Bi$_3$Sc$_4$Se (Cmmm) / r2SCAN+rVV10 / net magnetic moment per formula unit 0.00 μB
Ga$_3$Co$_8$Mn$_4$Si (Pm$\bar{3}$m) / r²SCAN / magnetic moment 17.68 μB/formula unit